Calculated properties

| crystal | symmetry | theory | result |
|---|---|---|---|
| Mo₅W | P4/mmm | DFT-LDA | unit cell volume 91.31 Å³; number of atoms in the cell 6 |
| HfGeO₄ | Cmmm | SevenNet-l3i5 (machine-learned potential) | unit cell volume 134.7 Å³; number of atoms in the cell 12 |
| C15 Mo₂Hf | - | RPBE | unit cell volume (24 atoms) 442.9 Å³ |
| RhZrSi | Pnma | PET-OMAD-S (machine-learned potential) | conventional cell volume (Z = 4) 188.2 Å³ |
| CuAl | Pm3̄m | GGA-PBE | unit cell volume (2 atoms) 26.80 Å³ |
| Zn₁₄Rh₃La₂ | R3̄m | r²SCAN | unit cell volume (hexagonal axes) 926.8 Å³; number of atoms in the cell 57 |
| TiV2Ge2 | P4/mbm | PET-MAD-S 1.6 (machine-learned potential) | unit cell volume (Z = 2) 146.1 Å³; volume per atom 14.61 Å³ |
| Li₈Sb₂Se | I4/mmm | r2SCAN+rVV10 | volume of the unit cell 386.8 Å³; number of atoms in the cell 22; volume per atom 17.58 Å³ |
| IrBa₂S₆ | Fm3̄m | r²SCAN | volume of the unit cell (Z = 4) 814.8 Å³; volume per atom 22.63 Å³ |
| CoW₂B₂ | Immm | PET-OMAD-S (machine-learned potential) | cell volume (10 atoms) 100.9 Å³ |
| NaCl-type ScAs | - | r2SCAN+rVV10 | unit cell volume 162.5 Å³; number of formula units Z 4 |
| LuTeF | Pnma | r2SCAN+rVV10 | volume of the unit cell 279.0 Å³; number of atoms in the cell 12 |